Simulation summary

Crystal; Symmetry; Case; Theory; Remark; Result
CaNiGe; P4/nmm; -; PBEsol+DMFT; -; "largest long-lived d-shell local moment in the paramagnetic state 0.090 Bohr magnetons; highest instantaneous on-site magnetic moment of the d electrons 0.975 Bohr magnetons; mass enhancement m*/m 1.200"
V3IrN; Pm-3m; -; PBEsol+DMFT; -; "largest long-lived d-shell local moment in the paramagnetic state 0.242 Bohr magnetons; highest instantaneous on-site magnetic moment of the d electrons 1.838 Bohr magnetons; mass enhancement m*/m 1.317"
V2Co3Al; P4/mmm; -; PBEsol+DMFT; -; "largest long-lived d-shell local moment in the paramagnetic state 0.941 Bohr magnetons; highest instantaneous on-site magnetic moment of the d electrons 1.922 Bohr magnetons"
RuSeF; P3m1; on the lattice of RuSF; PBEsol+DMFT; -; "largest long-lived d-shell local moment in the paramagnetic state 0.668 Bohr magnetons; highest instantaneous on-site magnetic moment of the d electrons 1.632 Bohr magnetons; mass enhancement m*/m 1.748"
Cr3Ge; Fm-3m; -; PBEsol+DMFT; -; "largest long-lived d-shell local moment in the paramagnetic state 0.628 Bohr magnetons; highest instantaneous on-site magnetic moment of the d electrons 2.108 Bohr magnetons; mass enhancement m*/m 1.604"
Ti2Cl3Br3; Amm2; -; PBEsol+DMFT; -; "largest long-lived d-shell local moment in the paramagnetic state 0.519 Bohr magnetons; highest instantaneous on-site magnetic moment of the d electrons 1.428 Bohr magnetons; mass enhancement m*/m 1.592"
O1-NiO2; P-3m1; -; PBEsol+DMFT; -; "largest long-lived d-shell local moment in the paramagnetic state 0.044 Bohr magnetons; highest instantaneous on-site magnetic moment of the d electrons 1.198 Bohr magnetons"
CrFeIr2; Pmmm; +3% biaxial (001) strain at constant perpendicular cell length; PBEsol+DMFT; -; "largest long-lived d-shell local moment in the paramagnetic state 1.782 Bohr magnetons; highest instantaneous on-site magnetic moment of the d electrons 2.397 Bohr magnetons; mass enhancement m*/m 2.842"
RuMn2Al3; P4/mmm; -; PBEsol+DMFT; -; "largest long-lived d-shell local moment in the paramagnetic state 2.254 Bohr magnetons; highest instantaneous on-site magnetic moment of the d electrons 2.748 Bohr magnetons"
half-Heusler MnCoTe; -; +1.5% strain applied along the [111] axis; PBEsol+DMFT; -; "largest long-lived d-shell local moment in the paramagnetic state 3.710 Bohr magnetons; highest instantaneous on-site magnetic moment of the d electrons 3.826 Bohr magnetons"
WMoIrAg; Pmma; -; PBEsol+DMFT; -; "largest long-lived d-shell local moment in the paramagnetic state 0.101 Bohr magnetons; highest instantaneous on-site magnetic moment of the d electrons 1.779 Bohr magnetons; mass enhancement m*/m 1.061"
VPtSe3Te; Cm; -; PBEsol+DMFT; -; "largest long-lived d-shell local moment in the paramagnetic state 1.217 Bohr magnetons; highest instantaneous on-site magnetic moment of the d electrons 2.034 Bohr magnetons"
Sr2MgRhO6; R-3; Na incorporated on the Sr sublattice, substitution level 1/6; PBEsol+DMFT; not the ground state; "largest long-lived d-shell local moment in the paramagnetic state 1.181 Bohr magnetons; highest instantaneous on-site magnetic moment of the d electrons 1.886 Bohr magnetons"
Fe3Ge; Pm-3m; -3% strain applied along the [111] axis; PBEsol+DMFT; -; "largest long-lived d-shell local moment in the paramagnetic state 1.696 Bohr magnetons; highest instantaneous on-site magnetic moment of the d electrons 2.278 Bohr magnetons; mass enhancement m*/m 4.578"